DFT (r2SCAN) gives SrMgP2O7 in P21/c an energy above hull of 0.0 meV/atom, a cohesive energy of 5.65 eV/atom and a density of 3.39 g/cm³.

hybrid DFT (HSE06) gives Cd4ZnSTe4 in R3m (-1.5% biaxial strain in the (11-20) plane) a calculated band gap of 1.17 eV.

r²SCAN shifted to the HSE06 gap predicts that LiEuP3O9 in P-1 has a refractive index at long wavelengths of 1.60, an electronic permittivity of 2.57, a refractive index at 589 nm of 1.62, a birefringence at long wavelengths of 0.033, a birefringence at 589 nm of 0.034 and a Abbe number of 58.

GFN1-xTB (tight binding) predicts that Ga4PAs2Sb in R3m has a volume of 24.8 Å³ per atom.